First-principles data

With DFT (r2SCAN), we obtain for KCrHfS4 [P2/m] a total spin moment of 0.00 μB per formula unit.
Calculations on LiNi5 [Cmmm] with MS0 (remark: another spin order may be lower) yield a net moment of 3.31 μB/formula unit.
Calculations on Sr2Ag2NiO2Se2 [I4/mmm] with DFT (PBEsol) (remark: other calculations of this phase find no net moment) yield a net magnetic moment of 0.70 μB per formula unit.
Calculations on Fe3Ge2 [R-3m] with DFT (r2SCAN) yield a net moment of 0.00 μB/formula unit.
Calculations on Ca2Pt2CoNiP4 [C222] with DFT (r2SCAN) (remark: another spin order may be lower) yield a total spin moment of 1.81 μB per formula unit.
Calculations on manganese disilicide [Fm-3m] with DFT (PBEsol) (remark: another spin order may be lower) yield a total magnetic moment per formula unit of 1.43 μB.
Calculations on CeRh2As [Pnma] with DFT (r2SCAN) (remark: the magnetic order is undecided) yield a net magnetic moment of 0.5 μB/formula unit.
With r2SCAN+rVV10, we obtain for RbNi4As3 [P4/mmm] a magnetic moment of 0.00 μB per formula unit.
With r2SCAN+rVV10, we obtain for ScZnPS [P63mc] a total magnetic moment of 0.00 μB per formula unit.
Calculations on SrCa2Mn6P6 [R-3] with r2SCAN+rVV10 yield a magnetic moment of 0.00 μB per formula unit.
With DFT (r2SCAN), we obtain for TiMnIrRu [P-43m] (remark: another spin order may be lower) a magnetic moment per formula unit of 4.18 μB.
Calculations on α′-CoFe with LAK yield a total magnetic moment of 4.79 μB per formula unit.
With r2SCANh, we obtain for CsCl-type YRh a magnetic moment per formula unit of 0.13 μB.
With DFT-LDA, we obtain for Y3Fe2B2N3 [I4/mmm] a total magnetic moment per formula unit of 2.29 μB.
Calculations on Gd3Pt4 [R-3] with DFT (r2SCAN) (remark: the magnetic order is undecided) yield a magnetic moment per formula unit of 21.4 μB.
With DFT (r2SCAN), we obtain for Mg4Ni5Sb4 [R3m] a net moment of 0.00 μB/formula unit.
Calculations on Rb2MgH2F2 [I4/mmm] with DFT (r2SCAN) yield a total magnetic moment of 0.00 μB per formula unit.
Calculations on Ni8BeGe3 [Pm] with DFT (r2SCAN) yield a magnetic moment per formula unit of 0.00 μB.
With HISS, we obtain for ZrVN2 [Pmma] (remark: another spin order may be lower) a total magnetic moment per formula unit of 1.17 μB.
With DFT (r2SCAN), we obtain for K3CeP2S8 [P21/c] a magnetic moment of 1.00 μB per formula unit.
With DFT (r2SCAN), we obtain for YCu2Ge2 [I4/mmm] a total magnetic moment of 0.00 μB/formula unit.
Calculations on Cs2GaVBr6 [Fm-3m] with r2SCAN+U+rVV10 yield a total spin moment of 0.00 μB/formula unit.
With hybrid DFT (HSE06), we obtain for TaFeNi2 [P4/mmm] a magnetic moment of 0.89 μB/formula unit.
Calculations on Th2Ge2AsTe [P4/nmm] with DFT (r2SCAN) yield a magnetic moment of 0.00 μB/formula unit.
Calculations on Hf3Al4C6 [R-3m] with DFT (r2SCAN) yield a magnetic moment of 0.00 μB per formula unit.
Calculations on MgAuScS3 [R3m] with r2SCAN+rVV10 yield a magnetic moment of 0.00 μB/formula unit.
Calculations on Sr8As2P3 [Cmmm] with r2SCAN+rVV10 yield a net magnetic moment of 0.79 μB per formula unit.
With hybrid DFT (HSE06), we obtain for RbKDy2S4 [C2/m] (remark: another spin order may be lower) a magnetic moment of 10.0 μB/formula unit.
Calculations on Ti2(CN2)N2 [P-3m1] with r2SCAN+rVV10 yield a net magnetic moment per f.u. of 0.00 Bohr magnetons.
With r2SCAN+rVV10, we obtain for Sr2Zn3As2O2 [I4/mmm] a total magnetic moment per formula unit of 0.00 μB.
With DFT (r2SCAN), we obtain for PbBiO(AsO4) [C2/m] a net magnetic moment of 0.00 μB/formula unit.
Calculations on V2CrGaO6 [R3] with mBEEF (remark: other calculations of this phase find no net moment) yield a net magnetic moment of 1.0 μB/formula unit.